Compound, Symmetry, Theory, Result
orthorhombic Co3CaO4, Pmn2_1, r2SCAN+U, cell volume (16 atoms) 209.4 Å³; volume per atom 13.09 Å³
tetragonal Pd2Ta, I4/mmm, r2SCAN meta-GGA, volume of the conventional unit cell (Z = 2) 94.72 Å³; volume per atom 15.79 Å³